SnGe3 in P-4m2 | r²SCAN, with independent particles | imaginary part of the film's refractive index at 193 nm 2.43 | film refractive index at 193 nm 0.80 | thickness needed to block 193 nm light to OD 3 47 nm